Simulation summary

Task: estimate the r²SCAN+rVV10 with HSE06 band edges result for a vertical ZrSeS/ZrSe₂ heterostructure of monolayers.
Answer: conduction-band offset (top layer minus the bottom layer) 0.0483 eV

Q: What does r²SCAN+rVV10 with HSE06 band edges give for HfS2 on Cu2WS4?
A: The conduction-band offset (top layer minus the bottom layer) is -0.981 eV.